First-principles data

Compound	Symmetry	Theory	Result
cubic Cr1 Ga1 Rh1 Zn1	F4̄3m, cubic	r2SCAN	unit cell volume (Z = 4) 219.2 Å³; volume per atom 13.70 Å³
orthorhombic Ba₂SiO₄	-	LAK	unit cell volume 458.6 Å³; number of atoms in the cell 28
BaSbS2F	Pnma	HSE06+D3	unit cell volume 455.8 Å³; number of atoms in the cell 20
cubic Pd7 Sr1	Fm3̄m, cubic	r2SCAN	unit cell volume (32 atoms) 526.0 Å³